Simulation summary

According to DFT-PBEsol, LiNO3 (R-3c) has a Hill-averaged shear modulus G_H of 28.66 GPa, a VRH Young's modulus of 70.61 GPa, a second-order elastic constant C11 of 104.3 GPa, a second-order elastic constant C12 of 29.96 GPa, a second-order elastic constant C13 of 16.89 GPa and a second-order elastic constant C33 of 69.85 GPa.
According to DFT-r2SCAN, Th2CN (I4_1/amd) has a net spin moment of 0.0 Bohr magnetons per atom.
According to DFT-PBEsol, a sulfur-on-chlorine substitution (SCl) (next to 6 K) in K2NaCl3 (P-3m1) (1 out of 12) (remark: doubtful) has a largest atomic spin magnetic moment of 0.493 μB.
At the DFT-r2SCAN level, LiCu2Sn (P6_3/mmc) shows a G of 51 GPa and a modulus of elasticity in tension of 127 GPa.
At the DFT-r2SCAN level, SrZn2 (Imma) shows a calculated density of 5.18 g/cm³, a signed distance to the hull of all other phases (positive above) of -16 meV atom⁻¹, an atomisation energy per atom of 1.83 eV per atom and a DOS(E_F) of 0.52 per eV per atom.
According to r2SCAN+rVV10, CsAuI2Br (I4/mmm) has a formation energy per atom of -0.9 eV per atom.
According to DFT-r2SCAN, CaZn2O3 (I4/mmm) has a calculated density of 5.397 g/cm³, an average nearest-neighbor distance ⟨d_NN⟩ of 2.083 angstrom, a cell length a of 3.220 angstrom, a c lattice constant of 12.98 angstrom and a mean bond length between the Ca site and its 6 nearest neighbours of 2.277 angstrom.
At the DFT-r2SCAN level, NaNCO (R3m) (under 2 GPa pressure) shows a cell length a of 3.457 angstrom, a c lattice constant of 15.03 angstrom, a calculated density of 2.081 g/cm³, an average nearest-neighbor distance ⟨d_NN⟩ of 1.492 angstrom, a shortest center-to-vertex distance in the N coordination polyhedron of 1.183 angstrom and a largest N–ligand distance in the first coordination shell of 1.183 angstrom. As measured, NaNCO (F5_1 type, R3m) at ambient pressure has a density of 1.937 g/cm³. As measured, NaNCO (R3m) at ambient pressure has a = 3.576, c = 15.1 Å.
According to PET-OMAD-S+D3(BJ) (machine-learned potential), a sheet of stibnite Sb2S3 (Pnma) (3 layers) has a cleavage energy E_cl of 0.9 J/m2.
According to DFT-HSE06, MgIBr (R3m) has a calculated E_gap of 4.2 eV.
According to DFT-r2SCAN, CuPt-ordered Ga2SbAs has a formation energy per atom of -0.3 eV per atom.
According to DFT-PBE, a silicon-on-germanium substitution (SiGe) in MgGeN2 (P3m1) (1 out of 9) has a cell length a of 3.230 angstrom, a c lattice constant of 5.405 angstrom, an average distance from the dopant site to its nearest neighbor of 1.667 angstrom and a volume change per atom of -1.156 %.
According to DFT-HSE06, LiMn2Zn2P3 (Cm) has a calculated lowest direct bandgap of 1.69 eV.
At the DFT-r2SCAN level, NdPtSi (I4_1md) shows a calculated density of 9.54 g/cm³, a signed distance to the hull of all other phases (positive above) of -59 meV atom⁻¹ and a DOS(E_F) of 0.66 per eV per atom.
According to DFT-PBE, the (001) Ru2Ir surface (C2/m) (film thickness 12.5 Å) has a surface formation energy of 3.1 J/m2.
At the DFT-r2SCAN level, a neutral S-on-Mo antisite (next to 6 Se) in MoSSe (P-6m2) (24-atom cell, from the pure elements) (remark: doubtful: it includes the strain energy of another functional's geometry) shows a defect formation enthalpy ΔH_f of 5.7 eV.
According to DFT-PBE, NiB (P2_13) has a calculated density of 7.08 g/cm³, a signed distance to the hull of all other phases (positive above) of 204 meV atom⁻¹, an atomisation energy per atom of 5.55 eV per atom and a DOS(E_F) of 0.24 per eV per atom. Experimentally, NiB (orthorhombic, Cmcm) has a density of 7.17 g/cm³ (theoretical density).
According to DFT (LDA), a sheet of NbO2 (P63/mmc) (2 layers) has a cleavage energy E_cl of 0.1 J/m2.
At the r2SCAN+rVV10 level, NbP2 (C2/m) shows a calculated density of 5.36 g/cm³, a signed distance to the hull of all other phases (positive above) of -26 meV atom⁻¹, an atomisation energy per atom of 5.41 eV per atom and a DOS(E_F) of 0.04 per eV per atom. In experiments on it, the density is 5.392 g/cm³ (X-ray).
According to r2SCAN with the coupling to phonons, Th2In (I4/mcm) has a r2SCAN Sommerfeld coefficient of 7.35 mJ/(mol K²).
According to DFT-r2SCAN, BaPo (P6_3/mmc) (spin polarisation off) has a calculated density of 5.01 g/cm³ and an atomisation energy per atom of 3.83 eV per atom. Measurements on BaPo (halite type, Fm-3m) find a density of 6.3 g/cm³.
At the DFT-PBE level, VCo2Zn (Fm-3m) shows a maximum on-site magnetic moment of 0.83 μB, a saturation magnetisation μ_0M_s of 0.00 T, an unsigned degree of spin polarisation at E_F of 0.0 % and an energy change from FM to the most stable non-FM ordering of -13 meV per magnetic atom.
At the r2SCAN+U level, CaNi2(BO3)2 (Pnnm) shows a calculated lowest direct bandgap of 3.72 eV.
At the DFT-PBEsol level, Na2Ag2Sn (R-3m) shows an atomic volume of 21 Å3/atom.
According to VASP (PBEsol), Cu2O doped to 10^16.1 cm⁻³ with sodium, grown at 650 °C in 10^−2 bar of hydrogen with the anion chemical potential a fraction 1 of the way from the anion-poor to the anion-rich limit, and subsequently annealed at 650 °C (remark: hydrogen from H2 or its compound with the anion, whichever gives it the lower chemical potential) has an acceptor level above the valence band maximum of 0.145 eV.
At the DFT-PBE level, a 2D sheet of GeTe shows an electron affinity (EA) of 3.4 eV.
At the DFT-r2SCAN level, AuTaS2 (P6_3/mmc) shows an atomic volume of 19 Å3/atom.
According to a learned potential, Reuss's bound at 300 K, on a structure that the potential relaxed and DFT didn't, Hf2Zr3Ir3H (P6_3/mcm) has a Reuss bulk modulus at 300 K from a machine-learning interatomic potential of 171.3 GPa.
At the DFT (LDA) level, the (001) surface of Mo4GaS8 (F-43m) (14.5 Å film) (remark: doubtful) shows a work function of 5.1 eV.
At the rev-vdW-DF2 level, B2AsSb (P-4m2) (+3% biaxial strain in the (100) plane) shows an E_strain of 24.29 meV atom⁻¹ and an average in-plane normal stress (+ tensile, − compressive) of 7.718 GPa.
According to DFT-r2SCAN, SrLa4PtSi4 (Cmcm) has a calculated density of 6.01 g/cm³, an atomisation energy per atom of 5.02 eV per atom and a DOS(E_F) of 0.531 per eV per atom.
According to DFT-PBEsol, TiNbC (P3m1) has a N(E) within ~0.2 eV of E_F of 0.967 states/eV per atom, a mean magnitude of the group velocity on the Fermi surface of 2.630 10⁵ m/s, an orientationally averaged unscreened plasma frequency of 4.198 eV, an in-plane Drude plasma frequency of 4.303 eV, a Drude ħω_p (c-axis component) of 3.982 eV and a (ρλ)_avg over directions of 8.529 10⁻¹⁶ Ω m².